First-principles data

formula & space group & functional & remark & formation energy [eV per atom] \\
\hline
tetragonal EuRh$_{2}$GeSi & I4mm & r²SCAN & - & -0.99 \\
tetragonal La$_{2}$NiPt$_{4}$Sn$_{3}$ & P$\bar{4}$m2 & r²SCAN & - & -0.83 \\
rhombohedral LiAuH$_{2}$ & R$\bar{3}$m & rev-vdW-DF2 & doubtful: it includes the strain energy of another functional's geometry & -0.25 \\
trigonal InAuNiSn & P3m1 & WC & - & -0.12 \\